DFT results

## Mg2Cd3TeS4 (I-4m2), F on Te's site, in the growth that favours it most
r²SCAN+rVV10 with HSE06 band edges results
formation energy with Fermi level at valence band top (charge +1): 1.09 eV
formation energy with Fermi level at valence band top (charge -1): 2.94 eV